Compound  Symmetry  Functional  PBE0 band gap [eV]
SnP<sub>4</sub>O<sub>12</sub>  Pbcn  PBE0  6.46